Calculated properties

[r2SCAN meta-GGA] Pd5La3Si (Imma, no. 74): number of 5d electrons per lanthanum atom in filled states = 2.1, occupied La 5d band center relative to the Fermi level = -2.39 eV, number of 4f electrons per lanthanum atom in filled states = 0.2, occupied La 4f band center relative to the Fermi level = -2.27 eV, number of 4d electrons per palladium atom in filled states = 9.2, occupied Pd 4d band center relative to the Fermi level = -3.20 eV